Computed values

Li<sub>2</sub>SrPbSb<sub>2</sub> (space group P-3m1); SevenNet-l3i5 (machine-learned potential); volume: 26.8 Å³ per atom
BaCu2Ge2 (space group I4/mmm); r²SCAN; states at the Fermi level per eV per atom of its element (Ba 5d): 0.41; states at the Fermi level per eV per atom of its element (Cu 3d): 0.14; states at the Fermi level per eV per atom of its element (Ge 4s): 0.037; states at the Fermi level per eV per atom of its element (Ge 4p): 0.48
amorphous Ga-Si-In-O (cation ratio Ga:Si:In = 83:9:8); r²SCAN (remark: a learned potential made the glass); static dielectric constant: 10.769
Ba<sub>2</sub>YZrO<sub>6</sub> (space group Fm-3m); r²SCAN; reflectance (450 nm): 9 %; reflectance (550 nm): 7 %; reflectance (633 nm): 7 %; reflectance (650 nm): 6 %
AgMn5Cl12 (space group C2/m); r2SCAN+U+rVV10; Curie Weiss temperature: -6.5 K
ordered Rb<sub>3</sub>OBr<sub>0.5</sub>Cl<sub>0.5</sub> (space group Cmmm); r2SCAN+rVV10; electron density of states mass: 0.38 m_e; effective density of conduction states at 300 K: 5.8e+18 per cm³; distance to the next conduction band: 1.46 eV; hole mass: 1.6 m_e; hole density of states mass: 3.4 m_e; effective density of valence states at 300 K: 1.6e+20 per cm³
BaCaCuSi3 (space group Fmmm); r²SCAN; states at the Fermi level per eV per atom of its element (Ba 5d): 0.31; states at the Fermi level per eV per atom of its element (Ca 3d): 0.14; states at the Fermi level per eV per atom of its element (Cu 3d): 0.028; states at the Fermi level per eV per atom of its element (Si 3p): 0.13
ScNbC<sub>2</sub> (space group P6<sub>3</sub>/mmc); r²SCAN; daylight through a 10 nm film: 36 %; width of hyperbolic range: 0.00 eV; mean interband ε2 from 800 to 2500 nm: 29
Al8As3Sb5 (space group R3m); r²SCAN; hole mass (harmonic mean over directions): 0.286 m_e
Gd on BAs(001); r2SCAN with HSE06 band edges (remark: this method failed a lab check: a barrier's change between two contacts on one III–V crystal; this method failed a lab check: a barrier's change between two nitrides or other such compounds on Si or Ge; 4f levels left out); electron barrier: 1.18 eV; hole barrier: 0.583 eV
Mg3ZrCd4 (space group P4/mmm); r²SCAN; volume: 20.9 Å³ per atom
Hf5Rh6In (space group Immm); r²SCAN; absorption of a small sphere in water (400 to 700 nm): 15 μm²/μm³; absorption of a small sphere in water (700 to 1350 nm): 7.0 μm²/μm³
Sr<sub>3</sub>Te<sub>2</sub>S (space group I4/mmm); HSE06; computed band gap: 2.50 eV
Hg<sub>3</sub>Cd<sub>3</sub>SSe<sub>5</sub> (space group P3m1); PET-MAD-S 1.6 (machine-learned potential); shear modulus (Hill average): 15.43 GPa; Young's modulus (Hill average): 41.85 GPa; elastic constant C11: 70.47 GPa; elastic constant C12: 39.43 GPa; elastic constant C13: 34.61 GPa; elastic constant C33: 78.83 GPa
half-Heusler TiCoAs (space group F-43m), at 300 K; r²SCAN; frequency below which heat is carried in 100 nm grains (50%): 151 cm-1; frequency below which heat is carried in 100 nm grains (90%): 239 cm-1
Ba<sub>2</sub>SrF<sub>8</sub> (space group C2/m); r²SCAN; mean Bader basin volume (Ba): 22.6 Å³; mean Bader basin volume (Sr): 16.1 Å³; mean Bader basin volume (F): 13.7 Å³
GaSiSe (space group R-3m); r2SCAN+rVV10; highest phonon frequency: 515 cm-1; mean phonon frequency: 221 cm-1; Debye temperature of the mean phonon frequency: 425 K; widest phonon gap: 80 cm-1; zero point energy: 41.2 meV/atom; isochoric specific heat at 298 K: 0.376 J/(g K)
MgRu<sub>2</sub>Si<sub>2</sub> (space group P4/mbm); r²SCAN; volume: 13.8 Å³ per atom
(0001)-oriented MnIn<sub>4</sub>SnS<sub>8</sub> surface (space group R3m), top layer 3 S, then S; r²SCAN; work function: 5.80 eV
MgCuSi (space group P31m), neutral Si monovacancy (V<sub>Si</sub>) (next to 6 Cu and 3 Mg), 27-atom cell; LDA; density of states within about 0.4 eV of the Fermi level: 0.349 states/eV per atom
PrNi<sub>2</sub>AlSi<sub>2</sub> (space group Cmmm); r²SCAN; phonon-limited resistivity at 300 K along the best direction in r2SCAN: 16.03 μΩ cm; ratio of the highest to the lowest resistivity by direction in r2SCAN: 1.33; phonon-limited resistivity at 77 K by Ziman's formula in r2SCAN: 2.62 μΩ cm; rise of the phonon-limited resistivity with temperature at 300 K in r2SCAN: 0.374 % per K; Drude lifetime of the electrons at 300 K in r2SCAN: 12.9 fs; plasma energy in r2SCAN: 4.49 eV
Sc<sub>3</sub>IrZn<sub>8</sub> (space group R3m); r²SCAN; plasma frequency: 2.36 eV; rms Fermi velocity: 3.01 ×10⁵ m/s; resistivity times mean free path: 28.0 ×10⁻¹⁶ Ω m²; lowest plasma frequency: 1.41 eV; highest plasma frequency: 2.71 eV; resistivity times mean free path along best axis: 21.2 ×10⁻¹⁶ Ω m²
PuAm<sub>6</sub>O<sub>12</sub> (space group R-3); r2SCAN+U; volume: 15.0 Å³ per atom
Eu<sub>2</sub>SiO<sub>3</sub>Cl<sub>2</sub> (space group I4/m); r²SCAN; field gradient Vzz (Eu): 17.8 ×10²¹ V/m²; field gradient's asymmetry (Eu): 0.65; quadrupole coupling size (Eu): 389 MHz; highest NQR line (Eu): 109 MHz; field gradient Vzz (Si): -4.71 ×10²¹ V/m²; field gradient's asymmetry (Si): 0.41
ZrIr<sub>2</sub>Ga (space group I4/mmm); WC; density of states within about 0.2 eV of the Fermi level: 0.252 states/eV per atom; mean Fermi velocity: 8.083 10⁵ m/s
SrGa<sub>2</sub>Se<sub>4</sub> (strontium selenogallate) (space group I422); r2SCAN+rVV10; quadrupole coupling size (Ga): 5.24 MHz; highest NQR line (Ga): 2.97 MHz; field gradient Vzz (Se): -21.9 ×10²¹ V/m²; field gradient's asymmetry (Se): 0.37
LuCo(CO3)2 (space group R-3); r2SCAN+U; quadrupole coupling size (Co): 0.153 MHz; highest NQR line (Co): 0.031 MHz; field gradient Vzz (C): 2.74 ×10²¹ V/m²; field gradient's asymmetry (C): 0.00; field gradient Vzz (O): 12.2 ×10²¹ V/m²; field gradient's asymmetry (O): 0.89
312 MAX phase Ti<sub>3</sub>GeC<sub>2</sub>; r²SCAN; states at the Fermi level: 0.33 per eV per atom
(11-26)-oriented BiScS<sub>3</sub> surface (space group R3c); r²SCAN; surface energy: 0.56 J/m²
Sr3MgPtO6 (space group R-3c); r²SCAN; rms displacement along one axis at 298 K (Sr): 0.074 Å; rms displacement along one axis at 298 K (Mg): 0.076 Å; rms displacement along one axis at 298 K (Pt): 0.053 Å; rms displacement along one axis at 298 K (O): 0.082 Å
(211)-oriented Y<sub>2</sub>ScAlN surface (space group P4/mmm); r²SCAN; surface energy: 1.52 J/m²
(10-1)-oriented Ba<sub>4</sub>Si<sub>3</sub>Br<sub>2</sub> surface (space group P2<sub>1</sub>/c), top layer Ba, then Ba and Br; r2SCAN+rVV10; tensile surface stress averaged over directions: 0.3 N/m